crystal	symmetry	theory	unit cell volume (Z = 2) [Å³]	volume per atom [Å³]
LiCuSi4P6	Cm	TM	431.7	17.99